Simulation summary

Crystal, Space group, Theory, Thermal expansion at 300 K (a) [ppm/K], Thermal expansion at 300 K (b) [ppm/K], Thermal expansion at 300 K (c) [ppm/K], experiment
Cu2BeGeS4, "I-42m, no. 121", r²SCAN, 7.0, 7.0, 14.9, -
Ag2ZnSiS4, "Pc, no. 7", r²SCAN, 6.2, 3.1, 12.9, -
CaHg2, "P6/mmm, no. 191", r²SCAN, 17.0, 17.0, 51.0, -
Ruddlesden-Popper Sr2TiO4, -, r²SCAN, 10.9, 10.9, 11.4, "linear thermal expansion coefficient 12.7 10⁻⁶/K (K2NiF4 type, along c, 298 to 1273 K)"
TaZn2, P63/mmc, r²SCAN, 10.0, 10.0, 10.9, -